DFT results

Task: estimate the PBEsol result for Na3ScI6 in No. 225.
Answer: cell volume V 1591 Å³ and number of atoms in the cell 40

Task: estimate the r2SCAN result for Sc2PSe in P4/mmm.
Answer: cell volume 78.17 Å³ and number of formula units Z 1

Q: What does r2SCAN give for K2ScNp3O12 in No. 166?
A: The cell volume V (hexagonal axes, 54 atoms) is 962.8 Å³.

Task: estimate the PBEsol result for Nb in Im-3m.
Answer: cell volume V 35.02 Å³ and number of atoms in the cell 2

Q: What does PW91 give for Hf2CSn MAX phase in No. 194?
A: The unit-cell volume (Z = 2) is 141.0 Å³.

Q: What does r2SCAN give for LiTaSe2 in P-6m2?
A: The unit cell volume (8 atoms) is 156.9 Å³.

Task: estimate the r2SCAN result for Ca3Bi2Sc3S4 in No. 164.
Answer: cell volume V 280.3 Å³, number of atoms in the cell 12 and volume per atom 23.36 Å³

Q: What does PBEsol give for La2Co2O3Se2 in No. 139 (remark: not the ground state)?
A: The volume of the conventional unit cell (18 atoms) is 288.4 Å³.

Q: What does r2SCAN give for Cu2HgSiS4 in I-42m?
A: The unit cell volume (16 atoms) is 307.3 Å³.

Task: estimate the SevenNet-l3i5 (machine-learned potential) result for YRh2B2C in I4/mmm.
Answer: unit cell volume (Z = 2) 150.0 Å³ and volume per atom 12.50 Å³

Q: What does LDA give for Si4Ge3C in No. 215?
A: The cell volume is 139.2 Å³, the number of atoms in the cell is 8 and the volume per atom is 17.40 Å³.

Task: estimate the rMS-RPBEl result for La6LuScO2 in No. 225.
Answer: volume of the conventional unit cell (Z = 4) 1085 Å³

Q: What does PBEsol give for YScO3 in No. 148?
A: The volume of the conventional unit cell (hexagonal axes, 30 atoms) is 385.6 Å³ and the volume per atom is 12.85 Å³.

Q: What does PW91 give for Zr2CSn MAX phase?
A: The cell volume (8 atoms) is 146.3 Å³ and the volume per atom is 18.28 Å³.

Q: What does r2SCAN give for Nb2C in No. 164?
A: The volume of the unit cell (Z = 1) is 42.33 Å³.

Q: What does r2SCAN+rVV10 give for HfZrSnTe6 in No. 156?
A: The unit cell volume is 285.9 Å³ and the number of atoms in the cell is 9.

Task: estimate the r2SCAN-L result for Au2Ca2BiSb in No. 115.
Answer: volume of the unit cell (6 atoms) 161.8 Å³ and volume per atom 26.96 Å³

Q: What does r2SCAN+SOC give for In2Te in No. 63?
A: The unit cell volume (12 atoms) is 368.1 Å³.

Task: estimate the r2SCAN+rVV10 result for Rb2BaSnPo4 in No. 121.
Answer: volume of the conventional unit cell (Z = 2) 661.4 Å³

Q: What does HSE06 give for LiCd2GaTe4 in No. 121?
A: The cell volume (Z = 2) is 523.3 Å³.

Task: estimate the r2SCAN+U result for Ca8Ni15AlO24(O2)8 in No. 6.
Answer: unit cell volume (64 atoms) 821.8 Å³

Q: What does LDA give for β-Ti?
A: The unit cell volume is 31.68 Å³ and the number of atoms in the cell is 2.

Q: What does r2SCAN give for TaW5N6 in No. 6?
A: The unit cell volume (Z = 1) is 124.1 Å³.

Q: What does optPBE-vdW give for Nb2Ru4LiIn in No. 123?
A: The unit-cell volume is 123.6 Å³ and the number of atoms in the cell is 8.